compound & symmetry & case & theory & remark & result \\
\hline
Cu$_4$AgF$_7$ & Imm2 & - & DFT-r2SCAN & - & C$_v$(50 K) 82 J/(mol K); C$_v$(100 K) 160 J/(mol K); C$_v$(200 K) 234 J/(mol K); C$_v$(298 K) 264 J/(mol K); C$_v$(600 K) 289 J/(mol K); C$_v$(1000 K) 295 J/(mol K) \\
Ba$_2$K$_2$SCl$_4$ & Cm & - & PET-MAD, harmonic, on a structure that the potential relaxed and DFT didn't & - & ω$_{upper}$/ω$_{lower}$ of the lowest phonon gap (MLIP, 1 if none) 1; ZPE (MLIP) 22.5 meV atom⁻¹; vibrational contribution to the entropy at T = 298 K (ML potential) 369.9 J/(mol K) \\
RhSr$_2$CdO$_5$ & Immm & -0.75% (001) biaxial strain & PBEsol+DMFT & - & γ 5.769 mJ/(mol K²) \\
Rh$_9$Ti$_3$Y$_3$Si$_2$ & P$\bar{6}$2m & - & DFT-r2SCAN & - & energy above the ground-state hull 11 meV atom⁻¹; atomisation energy per atom 5.94 eV per atom; DOS at the Fermi level 0.31 per eV per atom; band value of the electronic specific heat coefficient 12.6 mJ/(mol K²); calculated density 8.41 g/cm^3 \\
Ir$_3$Ni & I4/mmm & - & DFT-r2SCAN & - & energy above the ground-state hull 58 meV atom⁻¹; atomisation energy per atom 6.46 eV per atom; DOS at the Fermi level 0.88 per eV per atom; band value of the electronic specific heat coefficient 8.32 mJ/(mol K²); calculated density 19.55 g/cm^3; formation energy with SOC 0.034 eV per atom \\
WV$_4$C$_4$P & R$\bar{3}$m & - & PBEsol+DMFT & - & γ 21.44 mJ/(mol K²) \\
Ga$_2$CuAsS$_2$ & I$\bar{4}$m2 & - & a learned potential, quasi-harmonic to first order, at constant pressure, without any electrons' part, on a structure that the potential relaxed and DFT didn't & - & constant-pressure heat capacity at 300 K from a machine-learning potential 136.8 J/(mol K) \\
InAgZr$_2$ & P4/mmm & - & DFT-r2SCAN & - & energy above the ground-state hull 54 meV atom⁻¹; atomisation energy per atom 4.39 eV per atom; DOS at the Fermi level 0.78 per eV per atom; band value of the electronic specific heat coefficient 7.40 mJ/(mol K²); calculated density 8.08 g/cm^3 \\
Ni$_3$TeO$_8$ & P2 & - & r2SCAN+U & - & vibrational entropy at 50 K 6 J/(mol K); vibrational entropy at 100 K 34 J/(mol K); vibrational entropy at 200 K 113 J/(mol K); vibrational entropy at 298 K 191 J/(mol K); vibrational entropy at 600 K 366 J/(mol K); vibrational entropy at 1000 K 511 J/(mol K) \\
Ga$_2$Pd$_2$YBa & P$\bar{3}$m1 & - & DFT-r2SCAN & - & energy above the ground-state hull 35 meV atom⁻¹; atomisation energy per atom 4.13 eV per atom; DOS at the Fermi level 0.71 per eV per atom; band value of the electronic specific heat coefficient 10.02 mJ/(mol K²); calculated density 6.81 g/cm^3 \\
CaTi2O5 & Pbam & - & DFT-r2SCAN & - & vibrational entropy at 50 K 5.6 J/(mol K); vibrational entropy at 100 K 27.2 J/(mol K); vibrational entropy at 200 K 85.6 J/(mol K); vibrational entropy at 298 K 139.2 J/(mol K); vibrational entropy at 600 K 257.6 J/(mol K); vibrational entropy at 1000 K 354.4 J/(mol K) \\
Ga$_4$Ni$_5$Mg & P4/mmm & - & DFT-r2SCAN & - & energy above the ground-state hull 47 meV atom⁻¹; atomisation energy per atom 3.97 eV per atom; DOS at the Fermi level 0.48 per eV per atom; band value of the electronic specific heat coefficient 11.3 mJ/(mol K²); calculated density 8.04 g/cm^3 \\
In$_2$AuPdZr$_2$Mg$_2$ & P$\bar{4}$m2 & - & PBEsol+DMFT & - & γ 7.792 mJ/(mol K²) \\
YC$_2$O$_6$ & I$\bar{4}$2d & - & DFT-r2SCAN & - & energy above the ground-state hull 128 meV atom⁻¹; atomisation energy per atom 6.04 eV per atom; DOS at the Fermi level 0.67 per eV per atom; band value of the electronic specific heat coefficient 14.31 mJ/(mol K²); calculated density 3.34 g/cm^3 \\
D-type erbium disilicate (Er2Si2O7) & - & - & DFT-r2SCAN & - & C$_v$(50 K) 31 J/(mol K); C$_v$(100 K) 77 J/(mol K); C$_v$(200 K) 146 J/(mol K); C$_v$(298 K) 187 J/(mol K); C$_v$(600 K) 242 J/(mol K); C$_v$(1000 K) 262 J/(mol K) \\
CaCu3Mn2Ru2O12 & C2/m & - & r2SCAN+U & - & energy above the ground-state hull 12 meV atom⁻¹; DOS at the Fermi level 0.09 per eV per atom; band value of the electronic specific heat coefficient 4.2 mJ/(mol K²); calculated density 6.06 g/cm^3 \\
GaMgCa$_2$N & P4/mmm & - & DFT-r2SCAN & - & energy above the ground-state hull 101 meV atom⁻¹; atomisation energy per atom 3.34 eV per atom; DOS at the Fermi level 0.56 per eV per atom; band value of the electronic specific heat coefficient 6.55 mJ/(mol K²); calculated density 3.08 g/cm^3 \\
Pd$_2$ZrCa & P4/mmm & - & PBEsol+DMFT & - & γ 6.128 mJ/(mol K²) \\
SnCa$_2$I$_6$ & P$\bar{3}$1m & - & r2SCAN+rVV10 & - & C$_v$(50 K) 135.0 J/(mol K); C$_v$(100 K) 189.9 J/(mol K); C$_v$(200 K) 214.2 J/(mol K); C$_v$(298 K) 219.6 J/(mol K); C$_v$(600 K) 223.2 J/(mol K); C$_v$(1000 K) 224.1 J/(mol K) \\
Hf3Cu2Au & P4mm & - & DFT-r2SCAN & - & energy above the ground-state hull 72 meV atom⁻¹; atomisation energy per atom 5.30 eV per atom; DOS at the Fermi level 0.66 per eV per atom; band value of the electronic specific heat coefficient 9.36 mJ/(mol K²); calculated density 13.46 g/cm^3; formation energy with SOC -0.265 eV per atom \\
Cu$_{28}$TmLa$_3$O$_{48}$ & Fm$\bar{3}$ & element: Tm & r2SCAN+U, harmonic & - & upper limit over lower limit of the lowest-frequency gap in the r2SCAN+U phonon spectrum (set to 1 without a gap) 1.02; E$_{ZPE}$ (r²SCAN+U) 68.2 meV atom⁻¹; phonon entropy at 298 K calculated with r²SCAN+U 1384 J/(mol K); phonon band centre of Tm (r2SCAN with a Hubbard U correction) 93 cm-1; average force constant of thulium (r²SCAN+U) 98 N/m; RMS displacement of Tm along one axis at 0 K (r2SCAN+U) 0.0339 Å \\
Sr$_2$SSe & R$\bar{3}$m & - & DFT-PBEsol & - & lowest optical phonon frequency at Γ (imaginary shown as negative) 103.1 cm-1; mean coefficient of linear thermal expansion at T = 300 K 13.76 ppm/K; in-plane (⊥ c) coefficient of linear thermal expansion at 300 K 14.00 ppm/K; c-axis coefficient of thermal expansion (CTE) at 300 K 13.29 ppm/K; thermodynamic Grüneisen parameter γ$_{th}$ at 300 K 1.438; heat capacity at constant pressure (300 K) 97.56 J/(mol K) \\
Mg$_{14}$SiBi & Amm2 & - & DFT-r2SCAN & - & energy above the ground-state hull 123 meV atom⁻¹; atomisation energy per atom 1.90 eV per atom; DOS at the Fermi level 0.35 per eV per atom; band value of the electronic specific heat coefficient 13.0 mJ/(mol K²); calculated density 2.67 g/cm^3; formation energy with SOC 0.039 eV per atom \\
gadolinium pyrosilicate (Gd2Si2O7) & P4$_1$2$_1$2 & - & DFT-r2SCAN & - & vibrational entropy at 50 K 12 J/(mol K); vibrational entropy at 100 K 48 J/(mol K); vibrational entropy at 200 K 126 J/(mol K); vibrational entropy at 298 K 195 J/(mol K); vibrational entropy at 600 K 348 J/(mol K); vibrational entropy at 1000 K 477 J/(mol K) \\
amorphous Y47Al31Hf22 oxide & - & - & r2SCAN+rVV10 & a learned potential made the glass & vibrational entropy at 300 K 2.26 k_B per atom; energy of zero-point motion 70.6 meV atom⁻¹ \\
CrHf$_8$ & I4/mmm & - & PBEsol+DMFT & - & γ 39.249 mJ/(mol K²) \\
Rb2CoF4 & I4/mmm & - & r2SCAN+U & - & vibrational entropy at 50 K 23.1 J/(mol K); vibrational entropy at 100 K 74.2 J/(mol K); vibrational entropy at 200 K 160.3 J/(mol K); vibrational entropy at 298 K 221.2 J/(mol K); vibrational entropy at 600 K 337.4 J/(mol K); vibrational entropy at 1000 K 425.6 J/(mol K) \\
AuAgTi$_2$ & P4mm & - & DFT-r2SCAN & - & energy above the ground-state hull 54 meV atom⁻¹; atomisation energy per atom 4.17 eV per atom; DOS at the Fermi level 0.50 per eV per atom; band value of the electronic specific heat coefficient 4.72 mJ/(mol K²); calculated density 9.89 g/cm^3; formation energy with SOC -0.274 eV per atom \\
Bi$_4$La$_8$AsTe$_3$ & R$\bar{3}$m & - & r2SCAN+rVV10 & - & energy above the ground-state hull 22 meV atom⁻¹; atomisation energy per atom 5.00 eV per atom; DOS at the Fermi level 0.43 per eV per atom; band value of the electronic specific heat coefficient 16.2 mJ/(mol K²); calculated density 7.24 g/cm^3; formation energy with SOC -1.578 eV per atom \\
AlCu$_5$Pd$_6$ & Cmmm & - & DFT-r2SCAN & - & energy above the ground-state hull 0.0 meV atom⁻¹; atomisation energy per atom 4.31 eV per atom; DOS at the Fermi level 0.23 per eV per atom; band value of the electronic specific heat coefficient 6.6 mJ/(mol K²); calculated density 10.23 g/cm^3 \\
Au$_2$PtMg & P4/mmm & - & DFT-r2SCAN & - & energy above the ground-state hull 0.0 meV atom⁻¹; atomisation energy per atom 4.08 eV per atom; DOS at the Fermi level 0.17 per eV per atom; band value of the electronic specific heat coefficient 1.60 mJ/(mol K²); calculated density 15.56 g/cm^3; formation energy with SOC -0.520 eV per atom \\
amorphous GeAsSe (atomic ratio Ge:As:Se = 38:31:31) & - & - & r2SCAN+rVV10 & a learned potential made the glass & vibrational entropy at 300 K 4.58 k_B per atom; energy of zero-point motion 28.5 meV atom⁻¹ \\